Computed values

We ran r2SCAN+rVV10 on the (01$\bar{1}$2) surface plane of berlinite (aluminum phosphate) and found that its surface IE (semilocal DFT) is 8.25 eV and its CBM depth below vacuum (semi-local functional) is 1.71 eV.
When a beta-strontium orthosilicate(10$\bar{1}$) slab (space group P2$_1$/c, monoclinic) is calculated with r²SCAN, the surface IE (semilocal DFT) is 5.67 eV and the CBM depth below vacuum (semi-local functional) is 0.27 eV.
When the (001) surface of Cs2LiAgTe2 (space group P-4m2) is calculated with r2SCAN+rVV10, the surface IE (semilocal DFT) is 2.02 eV and the CBM depth below vacuum (semi-local functional) is 0.38 eV.
We ran r2SCAN+rVV10 on the (100) surface of BiInF8 (space group P21/c) and found that its surface IE (semilocal DFT) is 11.00 eV and its CBM depth below vacuum (semi-local functional) is 7.59 eV.